Simulation summary

formula  symmetry  system  functional  remark  result
rhombohedral ordered Ga1.5Al0.5O3  R-3  -  r2SCAN  -  E_form -2.37 eV per atom
rhombohedral AmY6O12  R-3  -  r2SCAN  -  volume per atom 14.0 Å³/atom
monoclinic TiBiO3Cl  C2/m  -  r²SCAN+rVV10  -  E_hull 38 meV/atom; cohesive energy (E_coh) 5.29 eV per atom; theoretical density 5.95 g/cm^3; formation energy with SOC -2.324 eV per atom
tetragonal Zn2HgMg2Se5  I-4m2  -  HSE06  -  calculated direct gap Eg^dir 1.92 eV; calculated Eg^SOC 1.81 eV; calculated smallest direct gap including spin–orbit coupling (SOC) 1.81 eV
tetragonal Mo4WTi5Ta2  I4/mmm  -  HSE06  doubtful: the cell and its end members may not have kept one structure  excess enthalpy over a mechanical mixture of P4/mmm TaW3Mo2 and P4/mmm TaTi3Mo2 23.87 meV/atom
tetragonal InMg2Sr  P4/nmm  -  r2SCAN  -  abs. cross section per particle volume (small sphere in water, 400–700 nm) 23 μm²/μm³; abs. cross section per particle volume (small sphere in water, 700–1350 nm) 4.3 μm²/μm³
rhombohedral Ga4HgP4Se  R3m  -  r²SCAN+rVV10  doubtful: it includes the strain energy of another functional's geometry  E_form -0.43 eV per atom
monoclinic CoLi2O3  C2/m  -  r²SCAN+U  -  Weiss temperature θW -20 K
orthorhombic CuLaCaSSe2  Cmcm  -  PET-MAD-S 1.6 (machine-learned potential)  -  E_form -1.81 eV per atom
Sr2NiIrGa4  Amm2  -  r2SCAN  -  elastic modulus c44 20.9 GPa; elastic modulus c55 29.8 GPa; elastic modulus c66 59.6 GPa
monoclinic Ca3Ge2P4  P2_1/c  p-type carriers  HSE06+SOC  -  highest power factor normalised by the relaxation time at 300 K 3.3 ×10¹⁰ W/(m K² s); highest power factor normalised by the relaxation time at 600 K 8.5 ×10¹⁰ W/(m K² s); highest power factor normalised by the relaxation time at 900 K 14 ×10¹⁰ W/(m K² s)
orthorhombic GeTe2F12  Pnnm  -  r²SCAN+rVV10  -  rms atomic displacement of germanium per Cartesian direction at 0 K 0.040 Å; rms atomic displacement of tellurium per Cartesian direction at 0 K 0.041 Å; rms atomic displacement of fluorine per Cartesian direction at 0 K 0.071 Å